{"compound": "PbAlO(AsO₄)", "space_group": "C2/c, No. 15", "method": "DFT (r2SCAN)", "energy above hull [meV/atom]": 52, "cohesive energy [eV/atom]": 4.90, "density [g/cm³]": 6.53, "formation energy with spin-orbit coupling [eV/atom]": -1.927}